First-principles data

r2SCAN+rVV10 predicts that C15H12ClNO2 [C2] has a distance to the convex hull of 248 meV/atom, an E$_{coh}$ of 5.15 eV atom⁻¹ and a ρ of 1.46 g/cc. DFT-PBEsol gives Hf2TiInC [P4/mmm] (remark: without LO-TO splitting) a highest Γ-point phonon frequency of 628 cm-1. r2SCAN+rVV10 gives monoclinic C$_{2}$H$_{10}$Br$_{2}$N$_{4}$OS$_{2}$ [No. 13] a shear elastic modulus of 5.1 GPa, a modulus of elasticity in tension of 13.8 GPa, a ν of 0.35, a ρ of 2.14 g/cc, a K of 13.6 GPa and a universal anisotropy index A^U of 4.0. DFT-r2SCAN gives orthorhombic LaY$_{3}$Al$_{2}$ [No. 26] an electric field gradient V$_{zz}$ at La of 17.5 ×10²¹ V/m², a η$_{Q}$(La) of 0.19, an absolute value of the nuclear quadrupole coupling constant of lanthanum of 87.4 MHz and a highest NQR transition frequency for La of 18.7 MHz. DFT-r2SCAN predicts that orthorhombic platinum dialuminide (PtAl$_{2}$) [No. 62] has a spectral extent of optical hyperbolicity of 0.00 eV and an interband ε$_{2}$ averaged over 800–2500 nm of 27. r2SCAN+SOC predicts that cubic ScCoRhSn [No. 216] has a Co orbital moment for magnetization along the c axis of 0.050 Bohr magnetons, a m$_{L}$(Co) with spins along the a direction of 0.052 Bohr magnetons and a m$_{L}$(Rh) with spins along the a direction of 0.004 Bohr magnetons. DFT-r2SCAN gives AuCu3-type lanthanum tristannide an optical dielectric constant (real part, 633 nm) of -15 and an imaginary part of the dielectric function at 633 nm of 24. r2SCAN shifted to the HSE06 gap+SOC predicts that triclinic TlNpO$_{3}$(TeO$_{3}$) [No. 1] has a calculated absorption onset energy minus bandgap of 0.07 eV, a direct absorption edge (α = 10 μm⁻¹) of 3.36 eV, a linear absorption coefficient (direct transitions, 589 nm) of 0.00 per μm and an ideal solar conversion efficiency of a 0.5 micron thick PV cell without phonon-assisted absorption of 12.9 %. DFT-PBEsol gives Ni4Pt3 [Immm] a resistivity ρ$_{a}$ at T = 300 K of 3.4 micro-ohm cm, an electrical resistivity along the b axis at 300 K of 4.6 micro-ohm cm and a ρ$_{c}$(300 K) of 6.5 micro-ohm cm. r2SCAN+rVV10 predicts that BaSr2CaTe4 [P2/m] (at 600 K) has a frequency below which phonons contribute 50% of κ$_{L}$ of 43 cm-1 and a frequency below which phonons contribute 90% of κ$_{L}$ of 86 cm-1. r2SCAN+U predicts that triclinic Mg$_{2}$MnSbO$_{6}$ [No. 1] (at 300 K) has a lattice thermal conductivity (κ$_{l}$) along [100] of 12 W/m·K, a b-axis lattice thermal conductivity of 11 W/m·K and a κ$_{lat}$ (c axis) of 13 W/m·K. r2SCAN+U+SOC gives n-type carriers in monoclinic Ba$_{2}$Ni$_{3}$O$_{8}$ [No. 12] (remark: The undoped crystal's own electrons and holes change the coefficient by 10 μV/K or more up to 10¹⁸ per cm³ at 600 K and up to 10¹⁹ at 900 K, and the second set's often at heavier doping and lower temperature too. Those values hang on the gap, and on giving electrons and holes the same relaxation time. HSE06 gives these bands a gap of 2.23 eV) a S (300 K, doping 1e+18 cm⁻³) of -720 μV/K, a S (300 K, doping 1e+19 cm⁻³) of -522 μV/K, a S (300 K, doping 1e+20 cm⁻³) of -325 μV/K and a S (300 K, doping 1e+21 cm⁻³) of -142 μV/K.